Calculated properties

Calculations on Ba2InO5Y in Cmc21 (at T = 600 K) with r²SCAN yield a median speed of heat-carrying phonons along the highest-κ direction of 1.7 km/s and a median phonon lifetime (heat-carrying modes, κ_max direction) of 1.9 ps.
With r2SCAN+U+rVV10, we obtain for rhombohedral Br3Cr (at T = 300 K) a median speed of heat-carrying phonons along the highest-κ direction of 1.5 km/s and a median phonon lifetime (heat-carrying modes, κ_max direction) of 13 ps.
With r2SCAN+rVV10, we obtain for Br2Ca2CuO2 in I4/mmm (at T = 300 K) a median heat-carrier speed in the least thermally conductive direction of 1.0 km/s and a median lifetime of heat-carrying phonons along the direction of lowest thermal conductivity of 8.2 ps.
Calculations on S5SeSn4 in C2/m (at T = 300 K) with r2SCAN+rVV10 yield a median heat-carrier speed in the least thermally conductive direction of 0.77 km/s and a median lifetime of heat-carrying phonons along the direction of lowest thermal conductivity of 4.4 ps.